Calculated properties

orthorhombic Ti3BN (Pnma) / r2SCAN meta-GGA / total magnetic moment: 0.00 μB/formula unit
monoclinic BaCaGaF7 (P2_1/c) / r2SCAN meta-GGA / total magnetic moment: 0.00 μB per formula unit
CsCl2F (P4/mmm) / r2SCAN+rVV10 / total spin moment: 0.00 μB/formula unit
monoclinic ZrMo2O8 (C2/c) / r2SCANh / magnetic moment: 0.00 μB/formula unit
hexagonal ZrMn6Sn4Ge2 (P6/mmm) / GGA-PBE / total spin moment: 0.00 μB/formula unit
rhombohedral Sr5P3 (R-3m) / r2SCAN meta-GGA (remark: the magnetic order is undecided) / magnetic moment: 0.81 μB per formula unit
CsThSnP3 (Cmcm) / r2SCAN meta-GGA / total magnetic moment per formula unit: 0.00 μB
GdSbBr6 (C2) / r2SCAN+rVV10 (remark: the magnetic order is undecided) / magnetic moment: 7.00 μB/formula unit
orthorhombic Ta4GaC2 (Cmcm) / r2SCAN meta-GGA / magnetic moment: 0.00 μB per formula unit
monoclinic Ca2Ta2VO8 (C2/c) / r2SCAN+U / total spin moment: 0.00 μB per formula unit
hexagonal NiTa3S6 (P6_322) / r2SCAN meta-GGA / net magnetic moment: 0.00 μB/formula unit
orthorhombic Na2HgPb (Cmcm) / r2SCAN+rVV10 / net moment per formula unit: 0.00 μB
LiNbO3-type PbNiO3 / HSE06 hybrid DFT / magnetic moment: 0.00 μB/formula unit
rhombohedral BaGa (R-3m) / optB86b-vdW / net magnetic moment: 0.00 μB per formula unit
tetragonal TaB (I4_1/amd) / GGA-PBE / net moment per formula unit: 0.00 μB
Mg4VO5 (I4/m) / PBEsol+U (remark: not the ground state) / net magnetic moment: 3.0 μB per formula unit
orthorhombic YScMnNiIr (Pmmm) / r2SCAN meta-GGA / total spin moment: 0.00 μB/formula unit
orthorhombic BaLaNiPd (Pmmn) / r2SCAN+rVV10 / total magnetic moment: 0.00 μB per formula unit
cubic Ac2VReO6 (Fm-3m) / r2SCAN meta-GGA / net moment m per formula unit: 0.00 μ_B
tetragonal PbMn19O20 (I-4) / r2SCAN+U / magnetic moment: 5.00 μB/formula unit
trigonal BiCl3 (P-3) / r2SCAN+D4 / total magnetic moment: 0.00 μB/formula unit
Ca8YCr7F40 (P-1) / r2SCAN+U (remark: the magnetic order is undecided) / magnetic moment: 3.00 μB per formula unit
monoclinic Mg4H7F (Cm) / HSE06 hybrid DFT / magnetic moment: 0.00 μB/formula unit
orthorhombic Sr2Co5B4 (Fmmm) / GGA-PBE / net moment m per formula unit: 0.00 μ_B
trigonal AlPO4 (P3_1) / r2SCAN meta-GGA / magnetic moment: 0.00 μB/formula unit
orthorhombic Na2CdZnP2 (Pmmn) / HSE06 hybrid DFT / magnetic moment per formula unit: 0.00 μB
tetragonal ScZr3Si4Te4 (P4mm) / GGA-PBEsol / net moment: 0.00 μB/formula unit
orthorhombic FeGeTe3 (Pmn2_1) / r2SCAN+rVV10 / M_tot: 0.00 μB per formula unit
rhombohedral Mn2TiWO6 (R3) / r2SCAN meta-GGA / total spin moment: 8.0 μB/formula unit
rock salt YbP / AM05 / total spin moment: 0.00 μB/formula unit
triclinic Y16In15AlO48 (P-1) / HSE06 hybrid DFT / net magnetic moment: 0.00 μB per formula unit
trigonal Na2Sr2N (P-3m1) / r2SCAN meta-GGA / magnetic moment: 0.00 μB/formula unit